DFT results

Hole transport in triclinic Ca2V2O7 in #2 was studied in HSE06 + spin-orbit coupling (remark: The holes are so heavy that they may hop rather than move in bands, which the calculation assumes), where its (S²σ/τ)_max at T = 300 K equals 5.2 ×10¹⁰ W/(m K² s), its (S²σ/τ)_max at T = 600 K equals 6.7 ×10¹⁰ W/(m K² s) and its (S²σ/τ)_max at T = 900 K equals 7.6 ×10¹⁰ W/(m K² s).
tetragonal Tl2ZnGeS4 in #121 (in the Tl2CdGeS4 lattice) was studied in DFT (PBEsol) (remark: doubtful), where its average high-frequency dielectric constant equals 8.069 and its static refractive index n(0) averaged over directions equals 2.841.
P-3m1 HfTe2(0001) on I-42d ZnSnAs2(110) was studied in r²SCAN+rVV10 with HSE06 band edges (remark: this method failed a lab check: a barrier's change between two metals on one substrate), where its n-type Schottky barrier height equals 0.52 eV and its p-type Schottky barrier height equals 0.13 eV.
amorphous Bi-Ti-O (cation ratio Bi:Ti = 50:50) was studied in r²SCAN+rVV10 (remark: a learned potential made the glass), where its mean Z*_Bi equals 4.46 e, its mean Z*_O equals -2.69 e and its mean Z*_Ti equals 4.94 e.
Within r²SCAN+rVV10, triclinic C13H16ClNOS in #2 is found to have a N 2p orbital occupancy per atom of 2.8, an occupied N 2p band center relative to the valence band maximum of -6.05 eV, a S 3p orbital occupancy per atom of 3.5, an occupied S 3p band center relative to the valence band maximum of -3.65 eV, a Cl 3p orbital occupancy per atom of 5.7 and an occupied Cl 3p band center relative to the valence band maximum of -0.37 eV.
orthorhombic Dy2Rh3Si5 in #72 was studied in DFT (r2SCAN), where its DOS at EF equals 0.38 per eV per atom.
Sr2ZnO3 in C2/c was studied in DFT (r2SCAN), where its static dielectric constant equals 15.
Holes in BaYAgSe2S in Cmcm was studied in r²SCAN + spin-orbit coupling, where its thermopower S with 1e+18 carriers/cm³ at 600 K equals 574 μV/K, its thermopower S with 1e+19 carriers/cm³ at 600 K equals 379 μV/K, its thermopower S with 1e+20 carriers/cm³ at 600 K equals 204 μV/K and its thermopower S with 1e+21 carriers/cm³ at 600 K equals 90 μV/K.